Computed values

TlAgCdSe2 (space group I-4m2) by r²SCAN+rVV10 => unit-cell volume 253.6 Å³, number of atoms in the cell 10
SnSi2O6 (space group C2) by PBEsol => unit-cell volume (18 atoms) 254.7 Å³
WMoSe4 (space group P-6m2) by HSE06+D3 => cell volume 113.2 Å³, number of atoms in the cell 6
LiCu8 (space group C2/m) by HSE06 => cell volume (Z = 2) 217.0 Å³
B1 lithium hydride by rSCAN => unit cell volume 64.19 Å³, number of atoms in the cell 8
YMoON2 (space group P1) by r2SCAN => conventional cell volume (Z = 8) 476.8 Å³
Ru3Mo3Ni2 (space group P4mm) by PBEsol => cell volume (Z = 1) 107.0 Å³
KLaTe2 (space group R-3m) by r²SCAN+rVV10 => volume of the conventional unit cell (hexagonal axes) 461.8 Å³, number of atoms in the cell 12, volume per atom 38.49 Å³
HfNbNO3 (space group P2_1) by PBEsol => cell volume 131.9 Å³, number of formula units Z 2
Hf3ZrTi2Au3Cu3 (space group Cmm2) by r²SCAN+rVV10 => volume of the unit cell (Z = 2) 409.8 Å³
MnSb2O4 (space group P42/mbc) by r²SCAN+U => unit cell volume 461.4 Å³, number of formula units Z 4, volume per atom 16.48 Å³
CdMgSeTe (space group Pmn2_1) by r2SCAN => cell volume V (8 atoms) 244.6 Å³, volume per atom 30.57 Å³
KCu3S2 (space group P-3m1) by PBEsol => volume of the conventional unit cell 135.6 Å³, number of atoms in the cell 6
UCuP2 (space group I4/mmm) by HSE06 => unit cell volume (16 atoms) 271.2 Å³
Y2C3N6 (space group C2/m) by PBEsol => cell volume V 274.3 Å³, number of atoms in the cell 22
delafossite silver aluminium oxide (space group R-3m) by r2SCAN => unit cell volume (hexagonal axes, Z = 3) 132.0 Å³, volume per atom 11.00 Å³